First-principles data

formula & symmetry & method & unit cell volume [Å³] & number of formula units Z \\
\hline
CsI$_{2}$O$_{6}$Rb & Pm, No. 6 & SevenNet-0 (machine-learned potential) & 208.6 & 1 \\